Y6CO2N3 in C2/m by r²SCAN => occupation n_4d per Y atom 1.6, normalized first moment of the occupied Y 4d projected density of states about EF -3.63 eV, occupation n_2p per C atom 3.4, normalized first moment of the occupied C 2p projected density of states about EF -2.01 eV, occupation n_2p per O atom 4.9, normalized first moment of the occupied O 2p projected density of states about EF -5.68 eV
Ga₂Pd₂Ca in P4/nmm by r²SCAN => lightness (L*) 88, CIE a* -2, b* 11, CIELAB chroma 12
LiErP4O12 in C2/c by HSE06 (remark: 4f levels left out) => calculated smallest direct band-gap energy Eg,dir 8.11 eV
rhombohedral As by r²SCAN+rVV10 (remark: without LO-TO splitting) => maximum zone-center phonon frequency (no LO-TO splitting) 261 cm-1; vs measured: highest zone-centre phonon = 257 cm⁻¹ (A7, A1g mode, approximate, Raman spectroscopy)
HgNpS2 in P-3m1 by r²SCAN+rVV10 shifted to the HSE06 gap => ordinary index no at 589 nm (E ⊥ c) 3.29, refractive index nc at 589 nm 2.10
KC₃O₃ in Fddd by r²SCAN (remark: without LO-TO splitting) => maximum zone-center phonon frequency (no LO-TO splitting) 1676 cm-1
TaInO₂ in P1̄ by r²SCAN => calculated density 8.57 g/cc, ΔE vs. competing phases 106 meV/atom, E_coh 6.07 eV/atom, electronic DOS g(EF) 0.17 per eV per atom
rock-salt TmAs(110) in Fm3̄m, t_film = 6.1 Å by PBEsol => E_surf 1.26 J/m²
AlMoZr in Imma by r²SCAN => absorptive part of the interband relative permittivity at 3 eV 15, absorptive part of the interband relative permittivity at 5 eV 7.6
AgCaF₆ in P1̄ by r²SCAN => elastic tensor component C24 3.1 GPa, elastic tensor component C25 1.9 GPa, elastic tensor component C26 -4.0 GPa, elastic tensor component C34 -20.1 GPa, elastic tensor component C35 -4.3 GPa, elastic tensor component C36 0.0 GPa
Hf5S3Se5Te2 in P3m1, +4.5% biaxial strain in the (0001) plane by HISS => calculated band gap 0.86 eV
CrHgPb₂O₆(010) in P1̄, terminated by O over O and CrO, from the bulk band edges by HSE06 => valence band maximum below the vacuum level 6.83 eV